* hexagonal Ti3ZnN (titanium zinc nitride) (#194): PET-OMAD-S (machine-learned potential) cell volume V (Z = 2) 133.4 Å³, volume per atom 13.34 Å³
* monoclinic Mg3Hf2NbN6 (magnesium hafnium niobium nitride) (#12): DFT-r2SCAN unit cell volume 262.3 Å³, number of atoms in the cell 24